Compound; Space group; System; Functional; Remark; Result; experiment
Sn₃AgBa; I4mm, #107; at the lattice parameters of BaCuSn₃; HSE06; -; lowest optical phonon at the zone centre (negative if imaginary) 56.85 cm⁻¹; -
Pt₃CoSc₄; I4/mmm, #139; -; r²SCAN; -; "mean Bader basin volume (Sc) 10.2 Å³; mean Bader basin volume (Co) 18.3 Å³; mean Bader basin volume (Pt) 26.5 Å³"; -
film of TiIr₃ on silicon(110); -; -; r2SCAN with HSE06 band edges; this method failed its lab check; "electron barrier 0.65 eV; hole barrier 0.47 eV"; -
rock-salt terbium monotelluride (100) on cubic calcium sulfide (100); -; -; r2SCAN+rVV10 with HSE06 band edges; "this method failed a lab check: a barrier's change between two metals on one substrate; 4f levels left out"; "electron barrier 0.47 eV; hole barrier 2.93 eV"; -
InAuZr; F4̄3m, #216; 300 K; r²SCAN; -; "lattice thermal conductivity 13 W/(m K); isotopically pure lattice thermal conductivity 13 W/(m K); lattice thermal conductivity in 100 nm grains 6.6 W/(m K); lattice thermal diffusivity 7.2 mm²/s; isochoric heat capacity 1.77 MJ/(m³ K); heat capacity weighted anharmonic linewidth percent of frequency 0.53"; -
NiBiSe(201) surface; P2₁3, #198; spin-unpolarized; r2SCAN+rVV10; -; work function 4.54 eV; -
Bi₈Pt₃Co(001) surface; P2/m, #10; spin-unpolarized; r2SCAN+rVV10; -; surface energy 1.00 J/m2; -
In₃AgP₂Te₂; P4̄m2, #115; -; HSE06+SOC; -; "undoped Seebeck coefficient (a, 300 K) -544 μV/K; undoped Seebeck coefficient (a, 600 K) -323 μV/K; undoped Seebeck coefficient (a, 900 K) -201 μV/K; undoped Seebeck coefficient (c, 300 K) -884 μV/K; undoped Seebeck coefficient (c, 600 K) -513 μV/K; undoped Seebeck coefficient (c, 900 K) -372 μV/K"; -
rhombohedral RbLuO₂(101̄4)/tetragonal barium titanate (210) stack; -; -; r2SCAN+rVV10; -; "work of separation 1.30 J/m²; shortest distance across 1.84 Å; interface dipole -1.45 eV"; -
Sc₂CaSe₄; P2/m, #10; free holes; r2SCAN+SOC; The undoped crystal's own electrons and holes change the coefficient by 10 μV/K or more up to 10¹⁸ per cm³ at 900 K, and the second set's often at heavier doping and lower temperature too. Those values hang on the gap, and on giving electrons and holes the same relaxation time. r2SCAN usually makes a gap too narrow. HSE06 gives these bands a gap of 1.42 eV; "highest power factor over relaxation time (300 K) 4.2 ×10¹⁰ W/(m K² s); highest power factor over relaxation time (600 K) 13 ×10¹⁰ W/(m K² s); highest power factor over relaxation time (900 K) 25 ×10¹⁰ W/(m K² s)"; -
RuMnSr₄O₈; Cmmm, #65; -; r2SCAN+U; -; "nearest neighbours (Ru–O) 1.92 Å; nearest neighbours (Mn–O) 1.94 Å; nearest neighbours (Sr–O) 2.44 Å"; -
HgSe; P3221; +1.6% uniaxial strain along [1-100]; PBEsol; doubtful: two programs disagree under PBEsol; hole mass (harmonic mean over directions) 2.650 m_e; unstrained HgSe (zinc blende, F-43m): hole mass = 0.78 m_e (single value)
Zn₂Ag₂Sr₃P₄; P3̄m1, #164; biaxially strained by -1.2% in the (101̄0) plane; r²SCAN; -; volume 21.9 Å³/atom; -
chalcostibite CuSbS2; Pnma; -0.8% biaxial strain in the (001) plane; PBEsol; -; lowest optical phonon at the zone centre (negative if imaginary) 30.43 cm⁻¹; -
Ti₂P; P6̄2m, #189; -; r²SCAN; -; "states at the Fermi level per eV per atom of its element (Ti 3d) 1.21; states at the Fermi level per eV per atom of its element (P 3p) 0.082"; -
HfZrO4; Pc; F on O's site next to Y on Zr's site, an ordered alloy; HSE06; -; "binding energy (positive if they attract) (Fermi level at mid-gap) 0.40 eV; binding energy (positive if they attract) (between neutral defects) 5.07 eV"; -
In3Ga2As3Sb2; Imm2; (010) surface, 8.7 Å film; r2SCAN+D3(BJ); -; theoretical band gap 0.58 eV; -
Li6Nd(BO3)3; P21/c; -; r²SCAN; -; "elastic constant (C11) 157 GPa; elastic constant (C12) 60.2 GPa; elastic constant (C13) 49.9 GPa; elastic constant (C22) 141 GPa; elastic constant (C23) 51.6 GPa; elastic constant (C33) 113 GPa"; -
GaNdBaO₄; P2₁2₁2₁, #19; vanadium replacing gallium, optimal growth conditions for forming the defect; r2SCAN with HSE06 band edges; -; "formation energy with Fermi level at valence band top (charge +2) -5.31 eV; formation energy with Fermi level at valence band top (charge +1) -2.54 eV; formation energy with Fermi level at valence band top (charge 0) 1.10 eV; formation energy with Fermi level at valence band top (charge -1) 5.93 eV; formation energy with Fermi level at valence band top (charge -2) 10.15 eV; formation energy with Fermi level at valence band top (charge -3) 14.81 eV"; -
Ga₄Pd₈Sr; I4/mmm, #139; -; r²SCAN; -; "reflectance (450 nm) 54 %; reflectance (550 nm) 55 %; reflectance (633 nm) 57 %; reflectance (650 nm) 58 %"; -
Cu₂Nb₃; I4/mmm, #139; -; r²SCAN; -; "shear modulus 59.7 GPa; Young's modulus 161 GPa; Poisson ratio 0.34; density 8.61 g/cm³; hydrostatic bulk modulus 172 GPa; universal anisotropy index 0.22"; -
C₁₄H₁₅ClCuN₂O₇; P1̄, #2; -; r2SCAN+rVV10; -; "energy above hull 201 meV/atom; cohesive energy 4.89 eV/atom; density 1.88 g/cm³"; -
Cd₄MgS₂Se₃; Imm2, #44; (001) plane strained biaxially by +3%, remaining dimensions unchanged; PBEsol; -; lowest optical phonon at the zone centre (negative if imaginary) 38.16 cm⁻¹; -
ZrSrTeO₆; P3̄1c, #163; 600 K; r²SCAN; -; "lattice thermal conductivity 2.6 W/(m K); isotopically pure lattice thermal conductivity 2.6 W/(m K); lattice thermal conductivity in 100 nm grains 2.2 W/(m K); lattice thermal diffusivity 1.0 mm²/s; isochoric heat capacity 2.57 MJ/(m³ K); heat capacity weighted anharmonic linewidth percent of frequency 3.4"; -